Simulation summary

Task: estimate the r2SCAN+rVV10 result for MoWS3Se [Pm].
Answer: cell volume V 112.4 Å³, number of formula units Z 1 and volume per atom 18.73 Å³